DFT results

yttrium scandium gallium nitride Y3Sc2Ga2N7 [R-3m], lattice fixed to that of Y3Sc2Al2N7
functional: PBE0
calculated band gap Eg: 2.04 eV

Ca2FePt3Ge4 [P-4m2]
functional: r²SCAN
4p orbital population per Ge atom (occupied states): 3.1
Ge 4p-band center vs. EF (occupied states): -3.65 eV

MgGeN2 (magnesium germanium nitride) [I-42d], native germanium interstitial
functional: r2SCAN with HSE06 band edges
remark: further charges may be stable
(+/0) charge transition level above the VBM: 3.32 eV
(+/0) charge transition level below the CBM: 0.64 eV

CrTa2O5N [Pc]
functional: HSE
size of the largest magnetic moment inside any chromium atomic sphere: 2.47 Bohr magnetons

V(AsO4)F [C2/c]
functional: r2SCAN+U+rVV10
maximum atomic magnetic moment μ_max: 0.81 Bohr magnetons
Js: 0.14 T
min(E_non-FM) − EFM: 1 meV per magnetic atom

ordered MgTe0.75Se0.25 [R3m]
functional: r2SCAN+rVV10
me* (DOS): 0.23 mₑ
effective density of states for electrons at T = 300 K: 2.9e+18 per cm³
energy difference between the first and second conduction bands: 1.24 eV
effective hole mass: 1.3 mₑ
density of states effective mass of holes: 2.7 mₑ
valence band effective density of states Nv at 300 K: 1.1e+20 per cm³

Hf-Nb compound HfNb3 [Cmcm]
functional: r²SCAN
Drude plasma frequency: 5.10 eV
root-mean-square Fermi velocity: 3.90 ×10⁵ m/s
figure of merit ρ0λ: 8.20 ×10⁻¹⁶ Ω m²
minimum plasma energy ħω_p: 4.84 eV
Drude plasma energy (maximum over directions): 5.27 eV
ρ0λ along the best axis: 7.65 ×10⁻¹⁶ Ω m²

Cu-Li-Al compound Cu4LiAl [C2/m], +2% strain along the [001] axis, no transverse cell relaxation
functional: HISS
remark: doubtful: it relaxed to a cell whose proportions differ from the given one's by over 8%
density of states within about 0.2 eV of the Fermi energy: 0.225 states/eV per atom
E(ε) − E(0): 2.110 meV/atom
uniaxial tensile stress (negative in compression): 2.533 GPa